Computed values

Task: estimate the GGA-PBEsol result for LiAlO2 (I-42d).
Answer: unit cell volume (16 atoms) 161.9 Å³

Q: What does r²SCAN give for MgGa2PbN4 (Pmm2)?
A: The unit cell volume (8 atoms) is 105.6 Å³.